[r²SCAN] 4H-ZnS, +0.8% uniaxial strain parallel to [0001]: κl,avg (300 K) = 29.73 W/(m K), lattice thermal conductivity κ⊥ (normal to c) at 300 K = 30.11 W/(m K), c-axis lattice thermal conductivity at 300 K = 28.96 W/(m K), mean phonon thermal conductivity κph at 300 K, excluding phonon-isotope scattering = 32.53 W/(m K) [experiment: unstrained ZnS (phase not stated): thermal conductivity 27.2 W/(m K) (293 K); unstrained ZnS (wurtzite, P63mc): thermal conductivity 27 W/(m K) (in the basal plane); unstrained ZnS (zincblende, F-43m): thermal conductivity 26.4 W/(m K) (273 K, mineral)]
[PET-OMat-S (machine-learned potential)] hexagonal MgZnO2 [P-6m2], pressurized to 4.5 GPa: κl,avg (300 K) = 29.72 W/(m K), lattice thermal conductivity κ⊥ (normal to c) at 300 K = 23.39 W/(m K), c-axis lattice thermal conductivity at 300 K = 42.37 W/(m K), mean phonon thermal conductivity κph at 300 K, excluding phonon-isotope scattering = 31.12 W/(m K)
[r²SCAN] Rb2CaZnF6 [Fm-3m]: κl,avg (300 K) = 2.009 W/(m K), mean phonon thermal conductivity κph at 300 K, excluding phonon-isotope scattering = 2.015 W/(m K)